- barrier layer of 2 nm ZrN whose Σ5(210) grain boundaries are stuffed with chlorine: PBE with saddles log10 lifetime (h) 6.38, solution energy of copper 0.836 eV, energy barrier for Cu migration 1.24 eV
- Cu with 0.4% Nb, 30 nm grains and Σ5(310) boundaries: PBE activation and segregation energies in a Korhonen-type stress, solute and void model log10 lifetime (h) 6.38
- polycrystal of Cu + 0.3% In with 80 nm grains separated by Σ5(310) boundaries: PBE activation and segregation energies in a Korhonen-type stress, solute and void model log10 lifetime (h) 4.22